formula & space group & theory & result \\
\hline
Sc$_{2}$InAl$_{3}$N$_{6}$ & P-3m1, no. 164 & PET-OMAD-S+D3(BJ) (machine-learned potential) & conventional cell volume (Z = 1) 116.6 Å³; volume per atom 9.718 Å³ \\
Zn$_{6}$SSe$_{4}$Te & P3m1, no. 156 & Stillinger-Weber (force field) & unit cell volume (12 atoms) 281.1 Å³; volume per atom 23.42 Å³ \\
KNaLi$_{2}$Se$_{2}$ & P4mm, no. 99 & r2SCAN+D3(BJ) & cell volume V (6 atoms) 130.3 Å³; volume per atom 21.72 Å³ \\
Ni3In2Bi2 & C2/m & PET-OMat-S (machine-learned potential) & volume of the conventional unit cell 274.4 Å³; number of formula units Z 2 \\
Cu$_{2}$As & Immm, no. 71 & GGA-PBEsol & volume of the conventional unit cell 85.11 Å³; number of formula units Z 2 \\
Hf$_{2}$SnS$_{3}$Se$_{3}$ & R3, no. 146 & rVV10 & volume of the unit cell (hexagonal axes, Z = 3) 676.4 Å³ \\
Cs2RbMg3H9 & R-3m & SevenNet-0 (machine-learned potential) & volume of the unit cell (hexagonal axes, 45 atoms) 739.1 Å³ \\
HfTaAg & P4/nmm, no. 129 & PET-OMAD-S (machine-learned potential) & cell volume (Z = 2) 110.4 Å³; volume per atom 18.40 Å³ \\
rhombohedral moly disulfide & - & HSE06+D3 & unit cell volume (hexagonal axes, Z = 3) 158.7 Å³ \\
palladium monoselenide & P4$_{2}$/mmc, no. 131 & MACE-MPA-0 (machine-learned potential) & cell volume (Z = 2) 90.12 Å³ \\
RbRh$_{2}$BiSb & I4mm, no. 107 & GGA-PBE & volume of the unit cell 278.4 Å³; number of formula units Z 2 \\
VMnRuCo & F-43m, no. 216 & r²SCAN & unit-cell volume (Z = 4) 204.1 Å³ \\
ditantalum pentoxide & Pmmn, no. 59 & SevenNet-l3i5 (machine-learned potential) & cell volume V (Z = 2) 198.3 Å³ \\
AuCuBi & P4/nmm, no. 129 & GGA-PBEsol & unit-cell volume 117.5 Å³; number of atoms in the cell 6 \\
MgCdNb$_{2}$S$_{7}$ & C2, no. 5 & MS1 & cell volume (22 atoms) 567.0 Å³; volume per atom 25.77 Å³ \\
Zn7Al2(Br2)2(OH)14Cl2F4 & P-1 & r2SCAN+rVV10 & unit cell volume 579.0 Å³; number of formula units Z 1; volume per atom 12.32 Å³ \\